Calculated properties

BaPdBi (space group P63/mmc)
functional: r2SCAN+rVV10
Bi 6p electron count per atom (filled states): 4.1
occupied Bi 6p band center relative to the Fermi level: -1.84 eV

Rb<sub>2</sub>YbTe<sub>2</sub> (space group Ibam, no. 72)
functional: r2SCAN+rVV10
Yb–Te nearest-neighbor distance: 3.01 angstrom
Rb–Te nearest-neighbor distance: 3.61 angstrom

KMnCl3 (space group Pm-3m)
functional: DFT-PBEsol
V/N: 23.8 Å³/atom

Ni<sub>3</sub>Pd<sub>11</sub>Sb<sub>2</sub> (space group C2/m, no. 12), double counting: fixed, bands: r2scan, kelvin: 600
functional: r2SCAN+DMFT at 600 K with a fixed double counting, paramagnetic
paramagnetic DMFT band gap: 0.0 eV

Nb<sub>3</sub>RhN (space group Cmcm, no. 63)
functional: DFT-r2SCAN
interband ε<sub>2</sub> at 0.5 eV: 106
interband ε<sub>2</sub> at 0.75 eV: 63
interband ε<sub>2</sub> at 1 eV: 48
interband ε<sub>2</sub> at 1.25 eV: 42
interband ε<sub>2</sub> at 1.5 eV: 36
interband ε<sub>2</sub> at 2 eV: 27

2H-WSe2 (space group P63/mmc), Ni on W's site, in the growth that favours it most
functional: r2SCAN+rVV10 with HSE06 band edges
remark: further charges may be stable
ΔE<sub>f</sub>(q = +2) with the Fermi energy at the VBM: 3.22 eV
ΔE<sub>f</sub>(q = +1) with the Fermi energy at the VBM: 2.49 eV
ΔE<sub>f</sub>(q = 0) with the Fermi energy at the VBM: 2.68 eV
ΔE<sub>f</sub>(q = -1) with the Fermi energy at the VBM: 3.33 eV
ΔE<sub>f</sub>(q = -2) with the Fermi energy at the VBM: 4.61 eV
ΔE<sub>f</sub>(q = -3) with the Fermi energy at the VBM: 6.36 eV

Hf<sub>4</sub>NiIr<sub>3</sub> (space group I4/mmm, no. 139)
functional: DFT-r2SCAN
principal EFG component V<sub>zz</sub> at the Hf site: -7.05 ×10²¹ V/m²
magnitude of C<sub>Q</sub>(Hf): 575 MHz
highest pure quadrupole resonance frequency of hafnium: 122 MHz
EFG asymmetry (Ni): 0.00

Zr4CoC2 (space group Cmcm)
functional: DFT-r2SCAN
mean atoms-in-molecules (AIM) basin volume for Zr: 14.3 Å3
mean atoms-in-molecules (AIM) basin volume for Co: 22.7 Å3
mean atoms-in-molecules (AIM) basin volume for C: 15.0 Å3

ZrRh<sub>3</sub>/O-terminated diamond(001) Schottky junction
functional: DFT-r2SCAN
interface energy E<sub>int</sub>: -2.61 J/m^2

amorphous cobalt-iron-boron (52 at.% Co, 36 at.% Fe and 12 at.% B)
functional: DFT-r2SCAN
remark: a learned potential made the glass; this method failed its lab check
κ<sub>lat</sub> at T = 300 K: 0.97 W m-1 K-1

SrCaSi (space group Pnma), interstitial Sr, in the growth that favours it most
functional: r2SCAN with HSE06 band edges
remark: further charges may be stable
ΔE<sub>f</sub>(q = 0) with the Fermi energy at the VBM: 3.21 eV

FeCrF<sub>6</sub> (space group R-3, no. 148), at 300 K
functional: r2SCAN+U
3rd-order/2nd-order force ratio in percent for thermal displacements with classical statistics: 18
Γ<sub>4ph</sub> as a percentage of Γ<sub>total</sub> for heat-carrying phonons: 8
percent of lattice heat conduction due to interband phonon tunneling: 4